First-principles data

| Compound | Space group | Method | Remark | Result | measured |
|---|---|---|---|---|---|
| AgPdF5 | Immm | r²SCAN | - | energy above hull 22 meV/atom; cohesive energy 3.04 eV/atom; states at Fermi level 0.25 per eV per atom; unenhanced Sommerfeld coefficient 4.13 mJ/(mol K²); density 4.87 g/cm³ | - |
| Ba4Mg3Ag | P4/mmm | r²SCAN | - | energy above hull 35 meV/atom; cohesive energy 2.11 eV/atom; states at Fermi level 0.96 per eV per atom; unenhanced Sommerfeld coefficient 18.16 mJ/(mol K²); density 3.80 g/cm³ | - |
| rhombohedral K4CePa3N8 | R-3m | r²SCAN | - | energy above hull 68 meV/atom; cohesive energy 5.29 eV/atom; states at Fermi level 0.59 per eV per atom; unenhanced Sommerfeld coefficient 22.2 mJ/(mol K²); density 6.40 g/cm³; formation energy with spin-orbit coupling -1.273 eV/atom | - |
| orthorhombic LaScS3 | Pnma | r²SCAN | - | vibrational entropy (50 K) 12.5 J/(mol K); vibrational entropy (100 K) 44.5 J/(mol K); vibrational entropy (200 K) 105.0 J/(mol K); vibrational entropy (298 K) 148.5 J/(mol K); vibrational entropy (600 K) 231.5 J/(mol K); vibrational entropy (1000 K) 294.5 J/(mol K) | - |
| tetragonal MgIr2Ge2 | P4/nmm | r²SCAN | - | energy above hull 79 meV/atom; cohesive energy 5.13 eV/atom; states at Fermi level 0.31 per eV per atom; unenhanced Sommerfeld coefficient 3.65 mJ/(mol K²); density 10.84 g/cm³; formation energy with spin-orbit coupling -0.363 eV/atom | - |
| cubic MoAl | Fd-3m | r²SCAN | - | lowest optical phonon at the zone centre (negative if imaginary) 195.8 cm⁻¹; mean linear thermal expansion coefficient at 300 K 7.428 10⁻⁶/K; mean Grüneisen parameter at 300 K 1.769; heat capacity at constant pressure at 300 K 45.04 J/(mol K); entropy at 298.15 K 49.28 J/(mol K) | - |
| tetragonal Mn2B | I4/mcm | r²SCAN | - | energy above hull 40 meV/atom; cohesive energy 4.49 eV/atom; states at Fermi level 0.30 per eV per atom; unenhanced Sommerfeld coefficient 2.13 mJ/(mol K²); density 7.30 g/cm³ | density 7.2 g/cm³ (CuAl2 type, directly measured, not X-ray, direct density measurement); Mn2B (phase not stated): Sommerfeld coefficient 13.761 mJ/(mol K²) |
| trigonal ordered ZrAs0.75P0.25 | P-3m1 | r²SCAN | - | energy above hull 1 meV/atom; cohesive energy 5.76 eV/atom; states at Fermi level 0.30 per eV per atom; unenhanced Sommerfeld coefficient 1.40 mJ/(mol K²); density 6.45 g/cm³ | - |
| orthorhombic Sc3Pd | Cmcm | r²SCAN | - | energy above hull 41 meV/atom; cohesive energy 4.50 eV/atom; states at Fermi level 0.85 per eV per atom; unenhanced Sommerfeld coefficient 8.00 mJ/(mol K²); density 4.57 g/cm³ | - |
| Mg2ZnAl9 | P4/mmm | r²SCAN | - | energy above hull 53 meV/atom; cohesive energy 3.07 eV/atom; states at Fermi level 0.36 per eV per atom; unenhanced Sommerfeld coefficient 10.3 mJ/(mol K²); density 2.95 g/cm³ | - |
| orthorhombic Ti2VSn | Ama2 | r²SCAN | - | energy above hull 66 meV/atom; cohesive energy 4.59 eV/atom; states at Fermi level 0.74 per eV per atom; unenhanced Sommerfeld coefficient 7.04 mJ/(mol K²); density 6.35 g/cm³; formation energy with spin-orbit coupling -0.266 eV/atom | - |
| orthorhombic TiRh6In5 | Cmmm | r²SCAN | - | energy above hull 0.0 meV/atom; cohesive energy 4.71 eV/atom; states at Fermi level 0.33 per eV per atom; unenhanced Sommerfeld coefficient 9.2 mJ/(mol K²); density 10.62 g/cm³ | - |
| hexagonal Pt3CrO8 | P6_3mc | r²SCAN | - | isochoric heat capacity (50 K) 25 J/(mol K); isochoric heat capacity (100 K) 70 J/(mol K); isochoric heat capacity (200 K) 156 J/(mol K); isochoric heat capacity (298 K) 212 J/(mol K); isochoric heat capacity (600 K) 272 J/(mol K); isochoric heat capacity (1000 K) 289 J/(mol K) | - |
| monoclinic Sc6CP3 | P2_1/c | r²SCAN | - | energy above hull 66 meV/atom; cohesive energy 5.37 eV/atom; states at Fermi level 0.63 per eV per atom; unenhanced Sommerfeld coefficient 14.9 mJ/(mol K²); density 3.43 g/cm³ | - |
| orthorhombic Ca5ScIn6 | Immm | r²SCAN | - | energy above hull 22 meV/atom; cohesive energy 2.96 eV/atom; states at Fermi level 0.45 per eV per atom; unenhanced Sommerfeld coefficient 12.6 mJ/(mol K²); density 4.76 g/cm³ | - |
| KRuO4 | I41/a | r²SCAN, harmonic, at constant volume | - | harmonic heat capacity at 298 K by r2SCAN 117.6 J/(mol K) | - |
| tetragonal Fe5Ir4 | I4/mmm | PBEsol+DMFT | not the ground state | electronic heat capacity coefficient γ 123.84 mJ/(mol K²) | - |
| Ru6Ga5Al | Cmmm | r²SCAN | - | energy above hull 2 meV/atom; cohesive energy 5.02 eV/atom; states at Fermi level 0.86 per eV per atom; unenhanced Sommerfeld coefficient 24.5 mJ/(mol K²); density 10.11 g/cm³ | - |
| monoclinic CrMn4Ga | C2/m | r²SCAN | - | energy above hull 34 meV/atom; cohesive energy 3.29 eV/atom; states at Fermi level 0.49 per eV per atom; unenhanced Sommerfeld coefficient 6.96 mJ/(mol K²); density 6.49 g/cm³ | - |
| orthorhombic Pd2CuSn | Pmmn | r²SCAN | - | energy above hull 10 meV/atom; cohesive energy 4.22 eV/atom; states at Fermi level 0.39 per eV per atom; unenhanced Sommerfeld coefficient 3.72 mJ/(mol K²); density 10.69 g/cm³; formation energy with spin-orbit coupling -0.381 eV/atom | Pd2CuSn (cabriite, Pmmm): density 10.73 g/cm³ (X-ray density) |
| tetragonal CdPa4O10 | I4/m | r²SCAN | - | energy above hull 36 meV/atom; cohesive energy 7.22 eV/atom; states at Fermi level 0.36 per eV per atom; unenhanced Sommerfeld coefficient 12.8 mJ/(mol K²); density 9.98 g/cm³; formation energy with spin-orbit coupling -3.578 eV/atom | - |
| orthorhombic BaPdPtIn5 | Imm2 | r²SCAN | - | energy above hull 1 meV/atom; cohesive energy 3.61 eV/atom; states at Fermi level 0.28 per eV per atom; unenhanced Sommerfeld coefficient 5.28 mJ/(mol K²); density 8.59 g/cm³; formation energy with spin-orbit coupling -0.626 eV/atom | - |
| cubic TiMnCoSi | F-43m | r²SCAN | - | vibrational entropy (50 K) 1.6 J/(mol K); vibrational entropy (100 K) 12.4 J/(mol K); vibrational entropy (200 K) 48.0 J/(mol K); vibrational entropy (298 K) 79.2 J/(mol K); vibrational entropy (600 K) 143.2 J/(mol K); vibrational entropy (1000 K) 192.8 J/(mol K) | - |
| cubic CuAuSn | F-43m | PET-OMAD-S (machine-learned potential) | - | lowest optical phonon at the zone centre (negative if imaginary) 101.3 cm⁻¹; mean linear thermal expansion coefficient at 300 K 19.52 10⁻⁶/K; mean Grüneisen parameter at 300 K 2.700; heat capacity at constant pressure at 300 K 76.02 J/(mol K); entropy at 298.15 K 136.14 J/(mol K) | - |